{"formula": "GaCo₂YCa", "sg": "Imm2", "xc": "HISS", "remark": "doubtful: it relaxed to a cell whose proportions differ from the given one's by over 8%", "conventional cell volume [Å³]": 182.1, "number of formula units Z": 2}
{"formula": "ZrCrSe₃F", "sg": "P-3m1", "xc": "r2SCAN+rVV10", "conventional cell volume [Å³]": 515.0, "number of atoms in the cell": 24, "volume per atom [Å³]": 21.46}
{"formula": "Pd8SiBi2", "sg": "C2/m", "xc": "DFT (r2SCAN)", "conventional cell volume (Z = 2) [Å³]": 371.6, "volume per atom [Å³]": 16.89}
{"formula": "IrNiZr₄", "sg": "I422", "xc": "DFT (r2SCAN)", "conventional cell volume (12 atoms) [Å³]": 230.8}
{"formula": "InCsCl₃", "sg": "I4/m", "xc": "r2SCAN+D3", "conventional cell volume (100 atoms) [Å³]": 3160, "volume per atom [Å³]": 31.60}
{"formula": "VHf₂N₄", "sg": "Pnma", "xc": "DFT (r2SCAN)", "conventional cell volume (28 atoms) [Å³]": 291.5, "volume per atom [Å³]": 10.41}
{"formula": "Zn₄GeSiO₈", "sg": "I-4", "xc": "MACE-MPA-0 (machine-learned potential)", "conventional cell volume (28 atoms) [Å³]": 342.8, "volume per atom [Å³]": 12.24}
{"formula": "C₆F₆", "sg": "P2₁/c", "xc": "PET-OMat-S+D3(BJ) (machine-learned potential)", "conventional cell volume [Å³]": 313.6, "number of formula units Z": 2}